[r2SCAN meta-GGA] monoclinic Na₂Be₂F₇ (space group C2/m): distance to the valence top of the other spin = 0.03 eV